DFT results

When AlCoCu (P$\bar{6}$2m) is calculated with r2SCAN meta-GGA, the unit cell volume is 108.1 Å³ and the number of atoms in the cell is 9.
When TaTiW (Amm2) is calculated with r²SCAN+SOC, the unit-cell volume is 201.3 Å³ and the number of atoms in the cell is 12.